First-principles data

At the HSE06 hybrid DFT level, Ca3Ga2O6 (I4/mmm) shows a total magnetization of 0.00 μB per formula unit. According to r2SCAN meta-GGA, Mn2Ru7 (P-3m1) has a magnetic moment of 3.63 μB per formula unit. At the r2SCAN meta-GGA level, Hf4TiN4 (I4/m) (remark: the magnetic order is undecided) shows a net moment per formula unit of 0.00 μB. According to TPSS, Co2NiCu2 (Immm) (remark: another spin order may be lower) has a total spin moment of 3.49 μB per formula unit. According to r2SCAN+D4, GeSb2Te (R3m) has a net moment per formula unit of 0.00 μB. At the r2SCAN meta-GGA level, Ni5Au (P4/mmm) (remark: another spin order may be lower) shows a magnetic moment of 3.51 μB/formula unit. At the DFT (PBEsol) level, Pt4Cd3Ge5 (P-43m) shows a total spin moment of 0.00 μB/formula unit. According to r2SCAN meta-GGA, Ta3C2 (Fddd) has a magnetic moment of 0.00 μB/formula unit. At the DFT (PBE) level, Ti2Nb3 (C2/m) shows a net magnetic moment of 0.00 μB/formula unit. At the r2SCAN+rVV10 level, rock-salt MnTe shows a total magnetic moment of 0.00 μB/formula unit. At the r2SCAN meta-GGA level, U2W3Si4 (P2_1/c) shows a net moment per formula unit of 4.45 μB. At the r2SCAN+U level, BaMnB2O5 (P2_1/c) shows a magnetic moment of 0.00 μB/formula unit. According to r2SCAN+U, K2Co(SeO4)2·2H2O (P-1) has a net moment of 0.00 μB/formula unit. At the r2SCAN meta-GGA level, KIrPbH6 (P4/nmm) shows a magnetic moment of 0.00 μB per formula unit. According to DFT (PBEsol), SmIr2Sn2 (I4/mmm) (remark: another spin order may be lower) has a total magnetic moment of 5.88 μB/formula unit. According to r2SCAN meta-GGA, VFe2Sn (Fm-3m) (remark: not the ground state; doubtful) has a net magnetic moment of 3.07 μB/formula unit.